Calculations on C7H9ClN4O2 (space group P-1) with r2SCAN+rVV10 yield a C 2p orbital occupancy per atom of 2.7, a band center ε_2p − E_VBM of occupied C states of -5.31 eV, a H 1s orbital occupancy per atom of 0.7, a band center ε_1s − E_VBM of occupied H states of -5.05 eV, an O 2p orbital occupancy per atom of 4.4 and a band center ε_2p − E_VBM of occupied O states of -3.62 eV. With r²SCAN, we obtain for Ni2Ti2Hf (space group P4/mbm) a Ni–Ni nearest-neighbor distance of 2.52 Å, a Ti–Ni nearest-neighbor distance of 2.56 Å and a Hf–Ni nearest-neighbor distance of 2.79 Å. Calculations on Fe3Rh2Pd3 (space group Pmmm) with r²SCAN (remark: metallic, and in good metals electrons carry most of the heat) yield a Pugh's ductility index (B/G) of 2.90, a longitudinal elastic wave velocity (v_l) of 5.20 km s⁻¹, a transverse elastic wave velocity v_t of 2.53 km s⁻¹, a Debye velocity of 2.84 km s⁻¹, a Debye temperature T_D of 351 K and a minimum phonon thermal conductivity of 0.98 W/mK. With r²SCAN, we obtain for thallium(I) tetrachlorogallate (TlGaCl4) (space group Pnma) a cell volume per atom of 30 Å3/atom. With r²SCAN, we obtain for V2SnBaO8 (space group P-3m1) (with the lattice vectors of BaTiV2O8) a calculated band gap E_g of 3.8 eV. Calculations on RbEuN3H6 (space group C2/c) with HSE06 yield a calculated minimum direct band gap of 0.55 eV. Calculations on AgZnCa3Ba (space group Imm2) with optB86b-vdW (remark: doubtful: it includes the strain energy of another functional's geometry) yield an energy of mixing ΔE_mix (reference states: BaCa3Zn2 and BaCa3Ag2, both in space group P4mm) of 5.228 meV per atom. Calculations on ReCaF6 (space group R-3) with SevenNet-0+D3(BJ) (machine-learned potential) yield a lowest optical phonon frequency at Γ (imaginary shown as negative) of 80.57 cm⁻¹. With r²SCAN, we obtain for Co2Al9 (space group P21/c) (remark: metallic, and in good metals electrons carry most of the heat) an electronic part of the thermal conductivity at 300 K derived from the electrical resistivity via the W–F law of 26 W/mK, a Pugh's ductility index (B/G) of 1.40, a longitudinal elastic wave velocity (v_l) of 7.81 km s⁻¹, a transverse elastic wave velocity v_t of 4.72 km s⁻¹, a Debye velocity of 5.22 km s⁻¹, a Debye temperature T_D of 635 K and a minimum phonon thermal conductivity of 1.6 W/mK. Calculations on Y4IrCu3 (space group Im-3m) with r²SCAN yield a net magnetic moment μ of 0.0 Bohr magnetons per atom. With r²SCAN, we obtain for Cu5Ni2La4 (space group P2/m) an imaginary part of the interband dielectric function at 0.5 eV of 82, an imaginary part of the interband dielectric function at 0.75 eV of 47, an imaginary part of the interband dielectric function at 1 eV of 37, an imaginary part of the interband dielectric function at 1.25 eV of 31, an imaginary part of the interband dielectric function at 1.5 eV of 23 and an imaginary part of the interband dielectric function at 2 eV of 18. With r2SCAN+rVV10, we obtain for Sb2B3N3Te2S (space group P321) a ρ of 4.60 g/cc, a ΔE vs. competing phases of 26 meV per atom and an E_coh of 5.10 eV/atom. Calculations on C13H9NO4 (space group P-1) with r2SCAN+rVV10 yield a ΔE_f of -0.1 eV/atom. Calculations on C16H20Cl2CuN8O6 (space group P-1) with r2SCAN+rVV10 shifted to the HSE06 gap yield an absorption threshold for vertical transitions at α = 1 μm⁻¹ of 4.17 eV, a calculated absorption onset relative to the band gap of 0.70 eV, an absorption threshold for vertical transitions at α = 10 μm⁻¹ of 4.78 eV, a direct optical absorption coefficient α at λ = 589 nm of 0.00 per μm and an ideal solar conversion efficiency of a 0.5 micron thick PV cell without phonon-assisted absorption of 0.0 %. With r2SCAN+U, we obtain for ScAu2NiO6 (space group C2/c) a D(E_F) with spin-orbit interaction of 0.29 per eV per atom. With r²SCAN, we obtain for the Ru2Si/AlSb(001) interface a γ_int of 1.19 J/m^2. Measurements on Mg2SiO4 (Pnma) find a size of the birefringence of 0.035 (forsterite, at 589 nm, gamma minus alpha) and a refractive index of 1.63 (forsterite, at 589 nm, single listed value). Calculations on forsterite (Mg2SiO4) (space group Pnma) with r2SCAN0, of the electrons alone, at long wavelengths yield a n_max − n_min of 0.029 and an optical refractive index of 1.615. With PBEsol, we obtain for Co6AlGa (space group P4/mmm) (1 + 1 superlattice) a ΔE_f of -0.1 eV/atom. With r²SCAN, we obtain for IrO2 (space group P42/mnm) an imaginary part of the interband dielectric function at 3 eV of 1.9 and an imaginary part of the interband dielectric function at 5 eV of 4.8. With r2SCAN+rVV10 with HSE06 band edges, we obtain for a F dopant on a S site in CuKS (space group Pnma) an E(0/+) - E_VBM of 1.56 eV, a donor ionization energy (0/+) of 1.38 eV, an acceptor ionization energy (-/0) of 1.81 eV and an E_CBM - E(-/0) of 1.13 eV. With r²SCAN, we obtain for Ga3Pt2RhSc3 (space group P-62m) a cell volume per atom of 17 Å3/atom. With r²SCAN, we obtain for Na4Sn4C6O12F6 (space group P-1) a C–O nearest-neighbor distance of 1.23 Å, a Sn–F nearest-neighbor distance of 2.06 Å and a Na–F nearest-neighbor distance of 2.21 Å. Calculations on the (1 1 2) surface of BiGaPt2Zr2 (space group I-42d) (terminated by Zr over Zr and Pt and, on the other side, terminated by GaBi over Pt) with r²SCAN yield a mean E_surf of 1.51 J/m^2 and a directionally averaged mean tensile surface stress f of 0.9 N/m. Calculations on Ni5B3 (space group I4/mcm) with r²SCAN yield an imaginary part of the interband dielectric function at 0.5 eV of 83, an imaginary part of the interband dielectric function at 0.75 eV of 54, an imaginary part of the interband dielectric function at 1 eV of 52, an imaginary part of the interband dielectric function at 1.25 eV of 38, an imaginary part of the interband dielectric function at 1.5 eV of 30 and an imaginary part of the interband dielectric function at 2 eV of 17.